DFT results

Q: What does r2SCAN give for trigonal C<sub>3</sub>CrN<sub>3</sub>Nb<sub>5</sub> (space group P3m1, trigonal)?
A: The volume of the unit cell (12 atoms) is 128.5 Å³ and the volume per atom is 10.71 Å³.

Task: estimate the r²SCAN+U result for monoclinic BaCo<sub>2</sub>GeO<sub>6</sub> (space group C2/c, monoclinic).
Answer: volume of the unit cell 519.6 Å³ and number of formula units Z 4